DFT results

According to r2SCAN, Ba2CrTaS6 in R-3m has a theoretical minimum direct band gap of 0.86 eV and a theoretical energy gap including spin-orbit interaction of 0.83 eV. At the HSE06 level, SrEu(OH)2Br2 in Cm shows a theoretical minimum direct band gap of 2.58 eV. According to r2SCAN, La2MnO2Se2 in Cmc2_1 has a theoretical minimum direct band gap of 1.90 eV. According to HSE06, Eu2TcH6 in Fm-3m has a theoretical minimum direct band gap of 0.87 eV.